Calculated properties

r2SCAN+U predicts that triclinic As2 Mn1 O8 Zn2 in P-1, no. 2 has an elastic constant (C24) of -6.9 GPa, an elastic constant (C25) of 5.1 GPa, an elastic constant (C26) of -3.2 GPa, an elastic constant (C34) of 5.2 GPa, an elastic constant (C35) of 15.9 GPa and an elastic constant (C36) of -1.7 GPa.

r2SCAN+U gives monoclinic Al1 O3 V1 in P2₁/m, no. 11 an elastic constant (C46) of 31.8 GPa.